DFT results

At the SevenNet-0 (machine-learned potential) level, AuNdO2 [R-3m] shows a cell volume (hexagonal axes) of 186.4 Å³, a number of formula units Z of 3 and a volume per atom of 15.53 Å³.

At the PBEsol level, SrLa2InN [P4/mmm] shows a cell volume of 133.0 Å³ and a number of formula units Z of 1.

At the r2SCAN+rVV10 level, BiSiTe3 [P-31m, #162] shows a cell volume (Z = 2) of 336.6 Å³.

According to mBEEF, Pb2TiSnO6 [P4mm, #99] has a cell volume of 131.9 Å³ and a number of atoms in the cell of 10.

At the r2SCAN level, Hf2NbAl [P4/mmm, #123] shows a cell volume (4 atoms) of 77.84 Å³ and a volume per atom of 19.46 Å³.

According to r2SCAN, LiIrS2 [R-3m, #166] has a cell volume (hexagonal axes, Z = 3) of 193.3 Å³.

At the AM05 level, MgAl [Pm-3m, #221] shows a cell volume (Z = 1) of 37.93 Å³.

At the CHGNet 0.3.0 (machine-learned potential) level, FeSn2 [Fmmm, #69] shows a cell volume (24 atoms) of 465.2 Å³.

According to SevenNet-0+D3(BJ) (machine-learned potential), rutile TiO2 has a cell volume (Z = 2) of 63.03 Å³ and a volume per atom of 10.51 Å³.

At the r2SCAN+rVV10 level, ThOTe [P4/nmm, #129] shows a cell volume (Z = 2) of 130.3 Å³.

According to r2SCAN+rVV10, rock-salt CsF [Fm-3m] has a cell volume (8 atoms) of 211.0 Å³.

According to SevenNet-0 (machine-learned potential), TiTaZnC [R3m, #160] has a cell volume (hexagonal axes) of 170.8 Å³ and a number of atoms in the cell of 12.

At the AM05 level, Ca3Mg3In2Ga [P-62m, #189] shows a cell volume of 232.5 Å³ and a number of formula units Z of 1.

According to r2SCAN, CuCo4GaSe8 [F-43m, #216] has a cell volume of 1023 Å³, a number of atoms in the cell of 56 and a volume per atom of 18.27 Å³.

According to PBEsol, SrTiGeO5 [P21/c] has a cell volume of 406.6 Å³ and a number of formula units Z of 4.

At the PBEsol level, NaLiRu2O4 [Fdd2, #43] shows a cell volume of 587.0 Å³, a number of formula units Z of 8 and a volume per atom of 9.172 Å³.